Computed values

Compound; Space group; Case; measured; Method; r2SCAN harmonic phonon heat capacity at 298 K [J/(mol K)]
Ir2Ge5; C2/c; -; -; r2SCAN, harmonic, at constant volume; 165.9
Sr3LaAlNb4SiO14; P21; -; -; r2SCAN, harmonic, at constant volume; 446
Tm2Te3 (thulium sesquitelluride); Fddd; -; -; r2SCAN+rVV10, harmonic, at constant volume; 122.0
Zr3Ni4Si4; Immm; -; -; r2SCAN, harmonic, at constant volume; 242
MnCoGa; I4mm; -; -; r2SCAN, harmonic, at constant volume; 69.3
SrAl2Si2O8; P-3c1; -; -; r2SCAN, harmonic, at constant volume; 208
AgCuGa2Te2S2; C2; -; -; r2SCAN+rVV10, harmonic, at constant volume; 187.2
wurtzite-derived Zn3MoN4; -; -; -; r2SCAN, harmonic, at constant volume; 149.6
BaSr5O6; C2/m; -; -; r2SCAN, harmonic, at constant volume; 271
V2AlB6; P6/mmm; -; -; r2SCAN, harmonic, at constant volume; 133.2
CaC2-type barium dioxide (BaO2); -; -; heat capacity = 66.9 J/(mol K) (298 K); r2SCAN, harmonic, at constant volume; 64.5
Ba3Sr3Au4Al4O10; R3; element: Au; -; r2SCAN, harmonic, at constant volume; 487
ScMgGa2; P4/mmm; -; -; r2SCAN, harmonic, at constant volume; 94.0
Sc2GeTe; R-3m; element: Ge; -; r2SCAN+rVV10, harmonic, at constant volume; 94.0
NaHf2Ta4Bi2; I4/mmm; -; -; r2SCAN, harmonic, at constant volume; 219.6
CaZr2O2N2; R-3m; -; -; r2SCAN, harmonic, at constant volume; 134.4